Simulation summary

With DFT-LDA, we obtain for triiron aluminide (Fe3Al) (P63/mmc, #194) a total magnetic moment per formula unit of 6.79 μB.
Calculations on alpha-manganese monotelluride with HSE06+D3 yield a total magnetic moment per formula unit of 0.00 μB.